Simulation summary

- rhombohedral Ag3TaSSe3 [R3m, no. 160], -0.75% biaxial strain parallel to (0001): r2SCAN meta-GGA static k value 5
- hexagonal AgCuAl2O4 [P-6m2, no. 187], holes in the valence band: r²SCAN+SOC (remark: The undoped crystal's own electrons and holes change the coefficient by 10 μV/K or more up to 10¹⁸ per cm³ at 900 K, and the second set's often at heavier doping and lower temperature too. Those values hang on the gap, and on giving electrons and holes the same relaxation time. r2SCAN usually makes a gap too narrow. HSE06 gives these bands a gap of 2.34 eV) thermopower S with 1e+18 carriers/cm³ at 900 K 687 μV/K, thermopower S with 1e+19 carriers/cm³ at 900 K 647 μV/K, thermopower S with 1e+20 carriers/cm³ at 900 K 450 μV/K, thermopower S with 1e+21 carriers/cm³ at 900 K 247 μV/K
- tetragonal Ca4AuSn3 [P4/mmm, no. 123]: r2SCAN meta-GGA bulk modulus K 46 GPa
- rhombohedral In4BAs4Sb [R3m, no. 160]: PET-OMat-S (machine-learned potential) isotropic shear modulus μ (Hill approximation) 15.13 GPa, Young's modulus E in the Hill approximation 41.13 GPa, stiffness matrix element C11 60.31 GPa, stiffness matrix element C12 44.45 GPa, stiffness matrix element C13 32.85 GPa, stiffness matrix element C33 103.4 GPa
- orthorhombic ordered VOI0.5Br0.5 [Pmm2, no. 25]: r²SCAN+U+rVV10 Br NQCC (absolute value) 102 MHz, max. NQR freq. (Br) 50.9 MHz
- tetragonal Sr2OTe [P4/nmm, no. 129]: r2SCAN meta-GGA net magnetic moment μ 0.0 Bohr magnetons per atom
- Cr3FeRh12 [P4/mmm]: r2SCAN meta-GGA cell volume per atom 14 Å³ per atom
- orthorhombic aluminum antimonate [Cmm2, no. 35], gap: G0W0, wavelength: 589, thickness: 500: r²SCAN with independent particles and G0W0's gap, where absorption reaches 1 per μm (remark: 1.96 eV above the gap) photon energy at which the absorption coefficient reaches 1 μm⁻¹ 4.26 eV